Simulation summary

We ran r2SCAN+rVV10 shifted to the HSE06 gap on EuCl2·2H2O (C2/c) and found that its optical absorption edge at 1 μm⁻¹ (direct transitions only) is 4.20 eV, its computed absorption threshold measured from the band-gap energy is 0.71 eV, its optical absorption edge at 10 μm⁻¹ (direct transitions only) is 4.42 eV, its α_dir(589 nm) is 0.00 per μm and its theoretical maximum power conversion efficiency of a 0.5 μm thick solar cell from direct absorption is 0.1 %.